NiV9O15 [P-1], (10-1) surface; r2SCAN+rVV10; work function 3.55 eV
YUS4 [C2/m]; r2SCAN+rVV10 shifted to the HSE06 gap; theoretical onset above band gap 0.58 eV; onset of direct absorption at 10 per μm 3.11 eV; direct absorption at 589 nm 0.00 per μm; efficiency of an ideal solar cell 0.5 μm thick by direct absorption 7.6 %
amorphous Zr47Hf29Y19Ti5 oxide; r2SCAN with HSE06's shift (remark: a learned potential made the glass); theoretical Tauc gap 4.848 eV; refractive index at 633 nm 2.144
HgPbS2 [P-4m2, no. 115], at 1 GPa; DFT-HSE06; lattice constant a 4.366 Å; lattice constant c 6.296 Å; density 6.528 g/cm³; mean distance to the nearest neighbour 2.634 Å; shortest distance from S to its first shell of neighbours 2.572 Å; longest distance from S to its first shell of neighbours 2.823 Å
BaNbO3 [P63/mmc, no. 194]; HSE06 + SOC; undoped Seebeck coefficient (600 K) 188 μV/K; undoped Seebeck coefficient (900 K) 119 μV/K
LaMgCu2Zn [I-4m2]; DFT-r2SCAN; field gradient Vzz (La) 2.67 ×10²¹ V/m²; field gradient's asymmetry (La) 0.00; quadrupole coupling size (La) 13.3 MHz; highest NQR line (La) 2.85 MHz; field gradient Vzz (Mg) -0.83 ×10²¹ V/m²; field gradient's asymmetry (Mg) 0.00
TlAc2CoO6 [P4mm, no. 99]; r2SCAN+U; mean Bader basin volume (Tl) 16.3 Å³; mean Bader basin volume (Co) 8.7 Å³; mean Bader basin volume (Ac) 22.8 Å³; mean Bader basin volume (O) 13.9 Å³
CaPtSi2 [Cmcm, no. 63]; DFT-r2SCAN; absorption of a small sphere in water (400 to 700 nm) 21 μm²/μm³; absorption of a small sphere in water (700 to 1350 nm) 8.9 μm²/μm³
Si, Sn_Si-Sn_Si pair; DFT-HSE06; binding energy (positive if they attract) (Sn_Si(0) + Sn_Si(0) → Sn_Si–Sn_Si(0)) -0.09 eV
MnV2O6 [C2/m, no. 12]; r2SCAN+U; log moment slope with log volume 0.01; hydrostatic bulk modulus 20.0 GPa
R-3m Ti5Al2C3(0001) on Fm-3m Cu(100), fit 3; r2SCAN+rVV10; work of separation 4.28 J/m²; shortest distance across 2.55 Å; contact potential 0.284 eV
CoNiSi [Pnma]; DFT-r2SCAN; rms displacement along one axis at 298 K (Co) 0.066 Å; rms displacement along one axis at 298 K (Ni) 0.068 Å; rms displacement along one axis at 298 K (Si) 0.071 Å